Calculated properties

r2SCAN+rVV10 with HSE06 band edges run on monoclinic YSc₂In₃Se₆ (C2/m, No. 12), Sn_In defect, Wyckoff 2d, x = 0, y = 0.5, z = 0.5, most favourable chemical potentials for this defect (remark: further charges may be stable) finished: charge-state +1 formation energy (EF at the VB maximum) = 1.15 eV, charge-state 0 formation energy (EF at the VB maximum) = 1.41 eV, charge-state -1 formation energy (EF at the VB maximum) = 1.59 eV, charge-state -2 formation energy (EF at the VB maximum) = 1.90 eV, charge-state -3 formation energy (EF at the VB maximum) = 2.21 eV
r2SCAN+rVV10 run on amorphous Ge₉Te₈₄S₇ (remark: a learned potential made the glass) finished: density (d) = 5.424 g/cm^3, elastic modulus (E) = 18.757 GPa, average coordination number = 2.380, average bond length d_avg = 2.735 Å, formation energy E_f = 0.073 eV atom⁻¹
r2SCANh run on cubic In₄GeS₄ (Pa-3, No. 205) finished: magnetic moment per atom = 0.00 Bohr magnetons per atom
DFT (r2SCAN) run on tetragonal YCo₄ (I4/mmm, No. 139) finished: modulus of elasticity in shear = 53.5 GPa, elastic modulus (E) = 142 GPa, transverse contraction ratio = 0.32, theoretical density = 7.28 g/cm^3, hydrostatic bulk modulus = 134 GPa, universal anisotropy index (5G_V/GR + KV/KR − 6) = 0.17
DFT (r2SCAN) run on Zn8Ga2Al (C2/m) finished: reflectivity (450 nm) = 79 %, reflectivity (550 nm) = 77 %, reflectivity (633 nm) = 79 %, reflectivity (650 nm) = 79 %
DFT (r2SCAN) run on orthorhombic AuIn (Cmcm, No. 63) finished: Bader volume averaged over Au sites = 23.5 Å3, Bader volume averaged over In sites = 18.6 Å3
r2SCAN+rVV10 run on tetragonal FrPbCl₃ (P4/mbm, No. 127) finished: energy offset between the first and second valence bands = 1.36 eV
r2SCAN with HSE06 band edges run on IrSi on Si(111), with segregated S (remark: this method failed its lab check) finished: ΦBn = 0.44 eV, ΦBp = 0.68 eV
r2SCAN+rVV10 run on Ho2Te3 (Fddd) finished: minimum holmium–tellurium bond distance d_min = 3.04 Å
DFT (r2SCAN) run on triclinic Ni₇PdSi₈ (P-1, No. 2) finished: root-mean-square displacement of Ni along one axis at 0 K = 0.040 Å, root-mean-square displacement of Pd along one axis at 0 K = 0.034 Å, root-mean-square displacement of Si along one axis at 0 K = 0.047 Å
r2SCAN-L run on trigonal RbK₃Na₂As₂ (P3m1, No. 156) finished: theoretical band gap Eg = 0.40 eV
r2SCAN+rVV10 run on monoclinic AsTe (P2₁/c, No. 14) finished: magnetic moment per atom = 0.00 Bohr magnetons per atom
r2SCAN+rVV10 run on amorphous Ga₄₀O₆₀ (at.%) (remark: a learned potential made the glass) finished: ρ = 5.35 g/cm^3
r2SCAN + spin-orbit coupling run on monoclinic AgCuF₄ (C2/c, No. 15) finished: SOC-induced valence-band spin splitting = 0.00 meV, VB spin-splitting coefficient α = 0.00 eV Å, conduction-band spin splitting = 0.00 meV, spin-splitting parameter α of the conduction band = 0.00 eV Å
DFT (LDA) run on Ta2RuCo (P4/mmm), at 12 GPa finished: magnetic moment per atom = 0.00 Bohr magnetons per atom
DFT (r2SCAN) run on rhombohedral KCd₂IO₆ (R3, No. 146) finished: effective mass of electrons in the (001) plane = 0.34 m₀, conduction-band effective mass along c = 0.36 m₀
r2SCAN+rVV10 run on monoclinic SrYScTe₄ (P2/m, No. 10), (100) slab, terminated by a half-occupied layer of Sc over Te finished: specific surface energy = 0.66 J/m^2
r2SCAN+rVV10 run on monoclinic NaGdIn₂Br₆ (C2, No. 5) finished: electron DOS effective mass = 26 m₀, Nc at 300 K = 3.2e+21 cm⁻³, spacing of the two lowest conduction bands in the spin channel of the CBM = 0.04 eV, opposite-spin CB edge relative to the overall CB minimum = 0.88 eV, effective mass (holes) = 4.3 m₀, m*_DOS,h = 4.4 m₀
AM05 run on filled skutterudite CeOs₄P₁₂ finished: theoretical direct band gap = 0.22 eV [expt.: optical gap = 0.3 eV (filled skutterudite, optical)]
DFT (LDA) run on hexagonal HfPtSi (P-62m, No. 189) finished: theoretical band gap Eg = 0.00 eV
DFT (r2SCAN) run on trigonal K₃AgCr₂O₈ (P-3m1, No. 164) finished: O 2p PDOS per atom integrated over occupied states = 4.8, mean energy of the filled oxygen 2p states measured from the valence band edge = -2.67 eV
DFT (r2SCAN) run on monoclinic GaNbO₂ (Pm, No. 6) finished: heat of formation = -2.04 eV atom⁻¹
r2SCAN+rVV10 run on Ge₀.₉₄₃Pb₀.₀₅₇Te (R3m, No. 160), random substitutional alloy finished: heat of formation = -0.06 eV atom⁻¹
RPA+ on HSE06's orbitals run on tetragonal tin(II) oxide, Feᵢ diffusion, charge state +1, unpaired electrons: 3 (remark: this method missed its lab check) finished: activation energy for migration in the (0 0 1) plane = 0.45 eV